Calculated properties

Crystal, Symmetry, System, Method, Remark, Result, lab value
F1 Gd1 O1, R-3m, -, r2SCAN meta-GGA, -, "dE_g/dP 19.1 meV/GPa; calculated V(dE_g/dV) -2.68 eV; calculated direct band gap deformation potential ∂E_g,dir/∂ln V -2.68 eV; logarithmic derivative of the magnetic moment with respect to volume 0.02; B 140 GPa", -
N1 O2, P-1, pressurized to 4 GPa, HSE06+D3, -, wavenumber of the lowest-lying optical phonon at the Brillouin zone centre (negative if imaginary) 104.9 1/cm, -
Ce1 Cl2 Cs2 Se2, I4/mmm, -, r2SCAN + spin-orbit coupling, -, SOC-induced valence-band spin splitting 0.00 meV; linear-in-k valence-band spin-splitting parameter 0.00 eV Å; magnitude of the conduction-band spin splitting 0.00 meV; conduction-band spin-splitting constant α 0.00 eV Å, -
Mg4 N8 Ti3 V1, R-3m, -, DFT (PBEsol), the magnetic order is undecided, maximum local moment m_max 0.25 μB; saturation magnetisation μ_0M_s 0.00 T; unsigned degree of spin polarisation at E_F 0.00 %; energetic preference for ferromagnetism over the lowest-lying alternative ordering -1 meV per magnetic atom, -
Ir1 Nb1 Se4, Cm, -, HSE06 hybrid DFT, -, calculated E_g (monolayer) 1.01 eV, -
cubic SrF2, Fm-3m, -, r2SCAN meta-GGA, -, root-mean-square displacement of Sr along one axis at 0 K 0.039 Å; root-mean-square displacement of F along one axis at 0 K 0.063 Å, -
Hf2 Mn3 Nb1, R-3m, -, r2SCAN+SOC, -, density of states within about 0.2 eV of the Fermi energy 0.666 states/eV per atom; largest atomic spin magnetic moment 2.425 μB; maximum absolute site-resolved orbital moment m_orb 0.048 μB, -
At1 Co1 O6 Ra1, P312, -, r2SCAN+rVV10, -, hole conductivity effective mass (directional harmonic mean) 3.802 m₀, -
Ni6 Sr1 Y12, Im-3, -, r2SCAN meta-GGA, -, density of electronic states at ε_F 0.48 per eV per atom, -
ZrTaN3, R3c, -, r2SCAN meta-GGA, -, rigidity modulus 80.2 GPa; Young's modulus 217 GPa, -
Ag1 Ba5, C2/m, -, r2SCAN meta-GGA, -, elastic stiffness C46 -2.1 GPa, -
Be2 Mg1 Te3, Cc, -, DFT (PBEsol), -, V/N 25.4 A^3/atom, -
B1 N1 Zr3, Cmcm, -, r2SCAN meta-GGA, -, rigidity modulus 93 GPa; Young's modulus 236 GPa, -
Au1 Rh1 Sn3, R3m, -, r2SCAN meta-GGA, -, V/N 22.6 A^3/atom, -
Ca5Mg3Cl16, Cm, -, r2SCAN+rVV10, -, Cl 3p orbital occupancy per atom 5.8; DOS-weighted average of E − E_VBM over occupied Cl 3p states -1.13 eV, -
Au1 In1 Te2, I-42m, -, r2SCAN meta-GGA, -, average ε_∞ 8.044; mean long-wavelength refractive index 2.836, "Au1 In1 Te2 (chalcopyrite, I-42d): refractive index = 3.3 (film, at 650 nm)"
Ag2 Cs1 F6 Rh1, R-3, +0.8% axial strain in the [11-20] direction, HSE12s+SOC, -, calculated VBM–CBM gap 4.48 eV, -
La2 O4 Pd1, P4/ncc, -, r2SCAN shifted to the HSE06 gap, -, long-wavelength index of refraction 2.15; high-frequency relative permittivity 4.63; refractive index at 589 nm 2.22; birefringence Δn at long wavelengths 0.050; Δn at 589 nm 0.056; Abbe number (ν_d) 21, -
N1 Zr2(211), P4_2/mnm, -, DFT (PBEsol), -, surface energy 2.28 J/m², -
Rb3Cu3As2, R-3m, -, r2SCAN+rVV10, -, V/N 26.3 A^3/atom, -
Hf2 N3 W1, Immm, -, r2SCAN meta-GGA, -, wavenumber of the lowest-lying optical phonon at the Brillouin zone centre (negative if imaginary) -115.6 1/cm, -
Co2 Ga2 Mn2 Ni1 Pt1, P-4m2, -, r2SCAN meta-GGA, -, average QTAIM charge of Mn 0.69 e; average QTAIM charge of Co -0.13 e; average QTAIM charge of Ni -0.52 e; average QTAIM charge of Pt -1.32 e; average QTAIM charge of Ga 0.36 e, -
Ga2 Ge1 Se1, I-42d, -, DD-RSH-CAM with spin-orbit coupling, -, calculated VBM–CBM gap 1.31 eV, -
Ca1 Pa1 Rb2 S4, P2/m, -, r2SCAN+rVV10 shifted to the HSE06 gap, -, calculated E_onset − E_g 0.31 eV; direct-transition absorption onset at α = 10 × 10⁴ cm⁻¹ 4.81 eV; absorption coefficient at 589 nm from direct transitions 0.29 per μm; ideal solar conversion efficiency of a 0.5 micron thick PV cell without phonon-assisted absorption 12.3 %, -
WS2(0001) on a Te2O5(001) substrate, -, -, r2SCAN+rVV10 with HSE06 band edges, -, valence-band edge of the film above that of the substrate 2.67 eV; conduction-band edge of the film above that of the substrate 0.840 eV, -
B2 Hf2 Zn1, P-6m2, -, r2SCAN meta-GGA, -, magnetic moment 0.00 Bohr magnetons per atom, -
C3 Si2 Ta1, P3m1, -, HSEsol, -, density of states within about 0.2 eV of the Fermi energy 0.266 states/eV per atom, -
Be1 Hg2 Se5 Zn2, I-4m2, -, DFT (PBEsol), -, calculated VBM–CBM gap 0.39 eV, -
Co4 Hf3 V1, P4/mmm, ε_biax = -1% in the (001) plane, DFT (PBEsol), -, a-axis length 3.039 Å; cell parameter along the c axis 12.32 Å; density 12.00 g/cm3; average nearest-neighbour interatomic distance 2.618 Å; min. V–1NN distance 2.514 Å; longest V–X distance (X = first-shell neighbor) 2.514 Å, -
Ag3 As2 O8 Sc1, C2/m, -, HSE06 hybrid DFT, -, V/N 13.6 A^3/atom, -
Cl8 K1 Rb2 W1, P-1, -, r2SCAN+U+rVV10, -, electron band mass 4.80 m₀, -
Cs2NaVO4, P21/m, -, r2SCAN meta-GGA, without LO-TO splitting, highest-frequency Γ mode without LO–TO splitting 847 1/cm, -